At the DFT (r2SCAN) level, La3Nb2N6(103) [I4/mmm] (outermost layer La, subsurface 2 N) shows a work function φ of 2.72 eV.
At the DFT (r2SCAN) level, Sc16Ge7BSe32(100) [P-43m] shows a work function φ of 4.35 eV.
At the DFT (r2SCAN) level, the (100) surface of Heusler CuAuZn2 [Fm-3m] (ending in half a plane of Zn over CuAu) shows a work function φ of 4.38 eV.
According to DFT (r2SCAN), HfTi4N5(110) [I4/mmm] (6.4 Å thick) has a work function φ of 2.58 eV.